Simulation summary

When Y2Rh3GaGe4 (P-4m2, tetragonal) is calculated with r²SCAN, the cell volume is 178.3 Å³ and the number of formula units Z is 1. We ran r²SCAN on MnFe2Co3 (P-3m1, trigonal) and found that its cell volume (6 atoms) is 68.88 Å³. When C7H10Cl2F6N3O4P3 (P2_1, monoclinic) is calculated with r²SCAN+rVV10, the cell volume (Z = 2) is 768.6 Å³. When La4AuAg2Ga (R-3m, rhombohedral) is calculated with r²SCAN, the cell volume (hexagonal axes) is 653.7 Å³ and the number of formula units Z is 3. We ran r²SCAN on PbSO3 (P21/m) and found that its cell volume is 147.4 Å³ and its number of formula units Z is 2. We ran r²SCAN+rVV10 on Bi2AuTe4 (R-3m, rhombohedral) and found that its cell volume (hexagonal axes) is 646.6 Å³ and its number of atoms in the cell is 21. When ZnScO2 (P3m1) is calculated with r²SCAN, the cell volume (Z = 20) is 993.6 Å³. We ran PET-MAD-S 1.6 (machine-learned potential) on Sc2AlGaN4 (C2/m, monoclinic) and found that its cell volume is 160.8 Å³, its number of atoms in the cell is 16 and its volume per atom is 10.05 Å³. We ran GGA-PBEsol on Zr2CuP2 (P6_3/mmc, hexagonal) and found that its cell volume (10 atoms) is 160.2 Å³. When ordered Si0.5Ge0.5 (R3m, rhombohedral) is calculated with GGA-PBE, the cell volume (hexagonal axes, 24 atoms) is 530.8 Å³. We ran r²SCAN on Cs2NaVO4 (P21/m) and found that its cell volume (16 atoms) is 310.1 Å³. When L12 titanium trialuminide is calculated with r²SCAN, the cell volume (4 atoms) is 61.80 Å³.